Within r²SCAN, rubidium difluoroiodate (RbIO2F2) in Pca2_1 (remark: signs depend on the cell's orientation) is found to have an ionic contribution to the Pockels coefficient r33 of 2.41 pm/V, an ionic contribution to the Pockels coefficient r42 of 1.04 pm/V, an ionic contribution to the Pockels coefficient r13 of 0.55 pm/V, an ionic contribution to the Pockels coefficient r23 of 0.12 pm/V and an ionic contribution to the Pockels coefficient r51 of 0.31 pm/V.

RbPdH3 in P6_3/mmc was studied in LDA, where its minimum optical phonon frequency ω_min at the Γ point (imaginary modes negative) equals 47.83 1/cm.

Within SevenNet-0 (machine-learned potential), SrCd4Ge3 in P4/mmm is found to have a mean atomic volume of 25 Å3/atom.

Ag3SbI2Cl6 in C2/m was studied in r²SCAN+rVV10, where its barycentre of the filled part of the I 5p band referenced to the valence band edge E_v equals -1.73 eV, its Cl 3p electron count per atom (filled states) equals 5.4 and its barycentre of the filled part of the Cl 3p band referenced to the valence band edge E_v equals -3.41 eV.